Computed values

formula; symmetry; theory; result
UTeS; Pnma; DFT (r2SCAN); "energy above hull 0.0 meV/atom; cohesive energy 5.03 eV/atom; states at Fermi level 0.14 per eV per atom; unenhanced Sommerfeld coefficient 0.99 mJ/(mol K²); density 8.81 g/cm³; formation energy with spin-orbit coupling -1.464 eV/atom"
Hf2CN; R-3m; DFT (r2SCAN); "vibrational entropy (50 K) 5.2 J/(mol K); vibrational entropy (100 K) 22.8 J/(mol K); vibrational entropy (200 K) 56.4 J/(mol K); vibrational entropy (298 K) 84.4 J/(mol K); vibrational entropy (600 K) 144.8 J/(mol K); vibrational entropy (1000 K) 193.2 J/(mol K)"
Mn2Tl3LiBr9; P-3m1; r2SCAN+U+rVV10; "energy above hull 62 meV/atom; states at Fermi level 0.12 per eV per atom; unenhanced Sommerfeld coefficient 4.2 mJ/(mol K²); density 5.69 g/cm³; formation energy with spin-orbit coupling -1.044 eV/atom"
Ga3NiBa; Cmcm; DFT (r2SCAN); "energy above hull 104 meV/atom; cohesive energy 3.45 eV/atom; states at Fermi level 0.51 per eV per atom; unenhanced Sommerfeld coefficient 6.00 mJ/(mol K²); density 6.44 g/cm³"
Pd2HfMg; Fm-3m; DFT-PBEsol; "lowest optical phonon at the zone centre (negative if imaginary) 102.6 cm⁻¹; mean linear thermal expansion coefficient at 300 K 11.18 10⁻⁶/K; mean Grüneisen parameter at 300 K 1.996; heat capacity at constant pressure at 300 K 98.56 J/(mol K); entropy at 298.15 K 154.08 J/(mol K)"
CuRhLaP2; I-4m2; DFT (r2SCAN); "energy above hull 60 meV/atom; cohesive energy 4.99 eV/atom; states at Fermi level 0.30 per eV per atom; unenhanced Sommerfeld coefficient 3.55 mJ/(mol K²); density 7.34 g/cm³"
Nb3GaN; Cmcm; DFT (r2SCAN); "energy above hull 8 meV/atom; cohesive energy 6.19 eV/atom; states at Fermi level 0.45 per eV per atom; unenhanced Sommerfeld coefficient 5.35 mJ/(mol K²); density 8.29 g/cm³"
Bi6PbO12; R-3; DFT (r2SCAN); "energy above hull 87 meV/atom; cohesive energy 3.77 eV/atom; states at Fermi level 0.47 per eV per atom; unenhanced Sommerfeld coefficient 21.1 mJ/(mol K²); density 9.35 g/cm³; formation energy with spin-orbit coupling -0.936 eV/atom"
Ni2Y4C5; Pmm2; DFT (r2SCAN); "energy above hull 0.0 meV/atom; cohesive energy 6.28 eV/atom; states at Fermi level 0.24 per eV per atom; unenhanced Sommerfeld coefficient 6.2 mJ/(mol K²); density 5.67 g/cm³"
Bi7La3; Cmmm; r2SCAN+rVV10; "energy above hull 54 meV/atom; cohesive energy 3.80 eV/atom; states at Fermi level 0.54 per eV per atom; unenhanced Sommerfeld coefficient 12.8 mJ/(mol K²); density 9.93 g/cm³; formation energy with spin-orbit coupling -0.738 eV/atom"
Bi2Pd7MnAs2; I4/mmm; DFT (r2SCAN); "energy above hull 53 meV/atom; cohesive energy 3.85 eV/atom; states at Fermi level 0.40 per eV per atom; unenhanced Sommerfeld coefficient 11.3 mJ/(mol K²); density 9.71 g/cm³; formation energy with spin-orbit coupling -0.316 eV/atom"
Fe6MgGe6; P6/mmm; DFT (r2SCAN); "vibrational entropy (50 K) 23 J/(mol K); vibrational entropy (100 K) 108 J/(mol K); vibrational entropy (200 K) 270 J/(mol K); vibrational entropy (298 K) 386 J/(mol K); vibrational entropy (600 K) 604 J/(mol K); vibrational entropy (1000 K) 768 J/(mol K)"